formula & space group & functional & remark & result \\
\hline
GaV₂C MAX phase & - & DFT-PBEsol & - & compression modulus 192 GPa \\
Cd₄CuIrBa₂ & Amm2 & SOGGA & doubtful: it includes the strain energy of another functional's geometry & enthalpy of formation -0.13 eV per atom \\
Bi₂LaO₆ & P3̄1m & DFT-r2SCAN & - & N(E_F) with SOC 0.41 per eV per atom \\
Cd(0001)/PrOI(001) junction & - & r2SCAN+rVV10 & - & smallest cross-interface atomic separation 3.66 angstrom; interface dipole barrier 0.24 eV \\